Calculated properties

HSE run on Ba1 H1 N1 (I4mm) finished: unit-cell volume = 103.7 Å³, number of formula units Z = 2, volume per atom = 17.28 Å³
optPBE-vdW run on SrRhSi (P4/nmm) finished: conventional cell volume (6 atoms) = 146.5 Å³, volume per atom = 24.42 Å³
r²SCAN+rVV10 run on Ca2(O2)Cl2 (C2/m) finished: volume of the conventional unit cell = 230.6 Å³, number of atoms in the cell = 12
r²SCAN run on titanium copper nickel boride Ti₂Cu₄Ni₂B (I4/mmm) finished: cell volume V = 213.9 Å³, number of atoms in the cell = 18